First-principles data

Compound	Space group	Theory	Remark	Result
2H-zinc sulfide	-	PBEsol	-	unit-cell volume (Z = 2) 76.68 Å³; volume per atom 19.17 Å³
VRuGa	I4mm	TM	doubtful: the cell isn't fully relaxed	cell volume V (Z = 2) 80.66 Å³
V$_{4}$Co$_{4}$Si$_{3}$Ge	P$\bar{4}$3m	LDA	-	volume of the unit cell (12 atoms) 152.6 Å³; volume per atom 12.72 Å³
Li$_{2}$In$_{2}$GeSe$_{6}$	Cc	PBEsol	-	unit cell volume (Z = 4) 1120 Å³; volume per atom 25.45 Å³
Ti5VAl2C4	P3m1	PBEsol	-	unit cell volume 145.3 Å³; number of formula units Z 1
Ca$_{3}$Al$_{3}$Sn$_{2}$VO$_{14}$	P321	MACE-MPA-0 (machine-learned potential)	-	volume of the conventional unit cell 296.8 Å³; number of atoms in the cell 23; volume per atom 12.91 Å³
HfZr$_{3}$O$_{8}$	P$\bar{4}$2m	LDA	-	conventional cell volume 128.9 Å³; number of formula units Z 1
W2Ga2Al7	C2/m	PET-OMat-S (machine-learned potential)	-	unit cell volume 359.2 Å³; number of atoms in the cell 22
1T-tungsten disulfide	P$\bar{3}$m1	r2SCAN+D3(BJ)	-	conventional cell volume (3 atoms) 53.79 Å³
NbV5Ga2	Pbam	r²SCAN	-	volume of the conventional unit cell (16 atoms) 225.3 Å³
UNiC$_{2}$	P4/nmm	r²SCAN	-	cell volume 89.92 Å³; number of atoms in the cell 8
Ta2ReRu	Fm-3m	SevenNet-l3i5 (machine-learned potential)	-	volume of the conventional unit cell 260.7 Å³; number of atoms in the cell 16
Cd$_{2}$Hg$_{3}$Zn$_{3}$Se$_{8}$	P3m1	Stillinger-Weber (force field)	-	unit cell volume 413.5 Å³; number of formula units Z 1; volume per atom 25.84 Å³
Sr$_{2}$CaRh$_{4}$Sb$_{3}$	P$\bar{4}$m2	r²SCAN	-	cell volume V (10 atoms) 223.5 Å³
CaHgMo$_{2}$O$_{8}$	I$\bar{4}$	r2SCAN+rVV10	-	cell volume V 306.7 Å³; number of formula units Z 2
TiN (titanium nitride)	-	r²SCAN	-	unit cell volume 75.82 Å³; number of atoms in the cell 8